Computed values

According to GGA-PBEsol, TiSeO (P31) has a volume of the conventional unit cell of 210.1 Å³ and a number of atoms in the cell of 9. According to GGA-PBE, HfTaV2Si4 (Pmmm) has a unit cell volume of 119.5 Å³ and a number of atoms in the cell of 8.